| Formula | Theory | Remark | Result |
|---|---|---|---|
| MnPt (101) [P4/mmm]/MoS₂ (0001) [R3m] | r²SCAN+rVV10 | this method failed a lab check: work of separation | work of interfacial separation 0.97 J/m^2 |
| SrBi₂O₄ (100) [C2/m]/RbSmO₂ (101̄4) [R3̄m] | r²SCAN+rVV10 | - | work of interfacial separation 0.46 J/m^2; shortest interfacial contact distance 2.64 angstrom; dipole-induced potential shift at the interface 0.47 eV |
| P6/mmm YSi2(10-11) on P63mc MoN(10-11) | r²SCAN+rVV10 | - | work of interfacial separation 2.92 J/m^2; shortest interfacial contact distance 2.43 angstrom; work function difference (film minus the substrate) 0.307 eV |
| Ia-3 Y2O3(110) on F-43m InAs(110) | r²SCAN+rVV10 | - | work of interfacial separation 0.62 J/m^2; shortest interfacial contact distance 2.15 angstrom; dipole-induced potential shift at the interface -1.48 eV |
| BL PbBi₂S₄ | r²SCAN+rVV10 | this method failed a lab check: work of separation | interlayer separation energy 0.279 J/m^2 |
| Cu₃Au (110) [Pm3̄m]/Ir₂Si (010) [Pnma] | r²SCAN+rVV10 | - | work of interfacial separation 3.51 J/m^2; shortest interfacial contact distance 2.32 angstrom; work function difference (film minus the substrate) -0.714 eV |
| Sr₃BiN (100) [Pm3̄m]/ZnS (100) [F4̄3m], lattice match 2 | r²SCAN+rVV10 | - | work of interfacial separation 1.69 J/m^2; shortest interfacial contact distance 1.90 angstrom; dipole-induced potential shift at the interface -3.08 eV |
| SrAgP (101̄2) [P6₃/mmc]/MgAs₄ (101) [P4₁2₁2] | r²SCAN+rVV10 | - | work of interfacial separation 1.18 J/m^2; shortest interfacial contact distance 2.36 angstrom; dipole-induced potential shift at the interface -1.25 eV |
| PbBr₂ (001) [Pnma]/KLaTe₂ (0001) [R3̄m] | r²SCAN+rVV10 | - | work of interfacial separation 0.40 J/m^2; shortest interfacial contact distance 3.17 angstrom; dipole-induced potential shift at the interface 1.26 eV |
| Sc₂C (011̄1) [P3̄m1]/Ru₂Si (001) [Pnma] | r²SCAN+rVV10 | - | work of interfacial separation 3.27 J/m^2; shortest interfacial contact distance 2.02 angstrom; work function difference (film minus the substrate) -1.55 eV |
| SiC (110) [F4̄3m]/NaHF₂ (112̄0) [R3̄m] | r²SCAN+rVV10 | - | work of interfacial separation 2.61 J/m^2; shortest interfacial contact distance 1.09 angstrom; dipole-induced potential shift at the interface 2.52 eV |
| Si₃N₄ (101̄0) [P31c]/Zr₃GeO₈ (101) [I4̄2m] | r²SCAN+rVV10 | - | work of interfacial separation 2.57 J/m^2; shortest interfacial contact distance 1.58 angstrom; dipole-induced potential shift at the interface 0.730 eV |
| BaMg₂P₂ (0001) [P3̄m1]/GdVO₄ (100) [I4₁/amd] | r²SCAN+rVV10 | - | work of interfacial separation 0.83 J/m^2; shortest interfacial contact distance 2.04 angstrom; dipole-induced potential shift at the interface -0.79 eV |
| Cmc21 K2Se3(110) on P4mm PbTiO3(100) | r²SCAN+rVV10 | - | work of interfacial separation 0.51 J/m^2; shortest interfacial contact distance 2.63 angstrom; dipole-induced potential shift at the interface -0.41 eV |
| Mg₃NF₃ (100) [Pm3̄m]/InP (100) [F4̄3m] | r²SCAN+rVV10 | - | work of interfacial separation 0.933 J/m^2; shortest interfacial contact distance 2.26 angstrom; dipole-induced potential shift at the interface -1.04 eV |
| In₂S₃ (001) [I4₁/amd]/BaMoO₄ (001) [I4₁/a] | r²SCAN+rVV10 | - | work of interfacial separation 0.692 J/m^2; shortest interfacial contact distance 2.25 angstrom; dipole-induced potential shift at the interface 0.972 eV |